Simulation summary

DFT-HSE06 predicts that F on O's site in Dy(IO3)3 (P21/c) (site 4e at 0.37 0.66 0.05) (remark: 4f levels left out) has a (+/0) donor level above the valence band of 2.41 eV, a (+/0) donor level below the conduction band of 2.50 eV, a (0/-) acceptor level above the valence band of 2.99 eV and a (0/-) acceptor level below the conduction band of 1.91 eV.